Calculated properties

Calculations on KMnVF6 in P312 (-2% biaxial strain in the (0001) plane) with LDA+U yield a calculated band gap of 1.89 eV.

With revPBE+D3, we obtain for EuIrGe3 in I4mm an elastic constant C33 of 176 GPa, an elastic constant C44 of 43.5 GPa and an elastic constant C66 of 46.4 GPa.

With r2SCAN+rVV10, we obtain for KHgPuS3 in Cmcm a volume of 26.2 Å³ per atom.

Calculations on Nd2Ni12P7 in P-6 with DFT-r2SCAN yield a bulk modulus of 176 GPa.

With DFT-r2SCAN, we obtain for Gd3BiRh4O14 in R-3m a states at the Fermi level of 0.20 per eV per atom.

With DFT-r2SCAN, we obtain for Ca2PdGe in P2_1/m a reflectance (450 nm) of 38 %, a reflectance (550 nm) of 48 %, a reflectance (633 nm) of 55 % and a reflectance (650 nm) of 56 %.

Calculations on a strontium-for-aluminum substitution (Sr_Al) in Al2O3 glass (site average) with DFT-HSE06 (remark: this method failed its lab check; a learned potential made the glass) yield a transition level above valence band (0/-1) of 1.07 eV and a transition level below conduction band (0/-1) of 4.39 eV.

With r2SCAN+rVV10 shifted to the HSE06 gap, we obtain for FrK2TaTe4 in I-42m a refractive index at long wavelengths of 2.34, an electronic permittivity of 5.48, a refractive index at 589 nm of 2.82, a birefringence at long wavelengths of 0.018, a birefringence at 589 nm of 0.001 and an onset of direct absorption at 1 per μm of 1.95 eV.

With DFT-r2SCAN, we obtain for Ba3AlN3 in P21/c an elastic constant (C46) of 1.9 GPa.

Calculations on CsSnSbI6 in P312 with r2SCAN+rVV10 yield a volume of 49.3 Å³ per atom.

Calculations on CsRb3K4Br8 in R-3m with DFT-HSE06 yield a calculated band gap with spin-orbit coupling of 5.38 eV.

Calculations on BaInP in Pnma (temp. 300 K) with r2SCAN+rVV10 yield a lattice thermal conductivity (a) of 2.9 W/(m K), a lattice thermal conductivity (b) of 4.0 W/(m K) and a lattice thermal conductivity (c) of 3.1 W/(m K).